Computed values

* Ca2Zn3InAl4 [P-4m2]: DFT-r2SCAN shear elastic modulus 41.7 GPa, Young's modulus E 102 GPa, Poisson's coefficient ν 0.23, crystal density 4.10 g cm⁻³, incompressibility K 63.0 GPa, universal anisotropy 0.07